First-principles data

InN (indium mononitride) by MACE-MPA-0+D3(BJ) (machine-learned potential) → volume of the unit cell 63.24 Å³, number of atoms in the cell 4
TmCoGe (thulium cobalt germanide) (space group No. 62) by DFT-r2SCAN → cell volume V 203.8 Å³, number of atoms in the cell 12
BiO(IO3) (bismuthyl iodate) (space group No. 29) by optB88-vdW → cell volume V 362.2 Å³, number of formula units Z 4
L12 TiZn3 (space group Pm-3m) by WC → unit cell volume 56.62 Å³, number of formula units Z 1
HfSc3C2Se2 (space group No. 156) by DFT-r2SCAN → cell volume 129.8 Å³, number of formula units Z 1
KCo2O4 (potassium cobalt oxide) (space group No. 59) by r²SCAN+U → unit cell volume (28 atoms) 343.6 Å³, volume per atom 12.27 Å³
Sr2NiO4 (space group I4/mmm) by DFT-r2SCAN → conventional cell volume (Z = 2) 177.8 Å³
Nb5Al3C (niobium aluminum carbide) (space group No. 193) by DFT-PBEsol → cell volume V (Z = 2) 277.2 Å³